DFT results

monoclinic TiAs$_2$O$_5$ (P2$_1$, No. 4) was studied in HSE06, where its unit-cell volume equals 339.8 Å³ and its number of formula units Z equals 2.

Within HSEsol, trigonal PbGe$_8$Si$_3$ (P3m1, No. 156) is found to have a unit-cell volume (Z = 1) of 274.1 Å³.

AlB2-type zirconium diboride was studied in PBEsol, where its unit-cell volume (3 atoms) equals 30.23 Å³.

tetragonal Ga$_2$CuAu$_4$Y (P4/mmm, No. 123) was studied in PET-OMAD-S (machine-learned potential), where its unit-cell volume equals 138.5 Å³ and its number of formula units Z equals 1.